First-principles data

formula & symmetry & functional & result \\
\hline
NiFe$_2$Co & P$\bar{6}$m2 & MEAM (force field) & cell volume 45.74 Å³; number of atoms in the cell 4 \\
La$_2$PbSn$_5$ & Pmmm & DFT (PBEsol) & cell volume (Z = 1) 215.4 Å³; volume per atom 26.93 Å³ \\
TiZrGe & Ima2 & DFT (r2SCAN) & cell volume 218.3 Å³; number of atoms in the cell 12; volume per atom 18.19 Å³ \\
AgAl & Cmcm & hybrid DFT (HSE06) & cell volume 136.6 Å³; number of atoms in the cell 8 \\
Si$_8$C$_7$ONH & R3m & DFT (r2SCAN) & cell volume (hexagonal axes, 54 atoms) 567.0 Å³ \\
GeSi3 & P-4m2 & DFT (PBEsol) & cell volume 83.05 Å³; number of atoms in the cell 4 \\
H$_4$NF-I & - & CHGNet 0.3.0+D3(BJ) (machine-learned potential) & cell volume (Z = 2) 119.9 Å³ \\
Cd$_2$Zn$_3$S$_2$Te$_3$ & R3m & DFT (PBEsol) & cell volume (hexagonal axes) 797.4 Å³; number of atoms in the cell 30 \\
KLiMg3O4 & Cm & SevenNet-0+D3(BJ) (machine-learned potential) & cell volume (Z = 2) 221.2 Å³; volume per atom 12.29 Å³ \\
Sc$_7$In & Fm$\bar{3}$m & SOGGA & cell volume (32 atoms) 739.9 Å³ \\
marcasite-type RuAs$_2$ & - & RPBE & cell volume (Z = 2) 107.8 Å³ \\
NiAs-type ScTe & P6$_3$/mmc & OFR2 & cell volume 99.82 Å³; number of formula units Z 2 \\
V$_{10}$AgAu & C2/m & DFT (PBEsol) & cell volume (Z = 2) 326.1 Å³; volume per atom 13.59 Å³ \\
Hf2ZrVO8 & P-42m & PET-OMat-S (machine-learned potential) & cell volume (Z = 1) 131.3 Å³ \\
SrMg$_2$Zn$_2$ & I4/mmm & PET-MAD-S 1.6 (machine-learned potential) & cell volume (10 atoms) 238.8 Å³ \\
W$_2$Ta$_2$C$_3$ & C2/m & HSE03 & cell volume 163.1 Å³; number of formula units Z 2; volume per atom 11.65 Å³ \\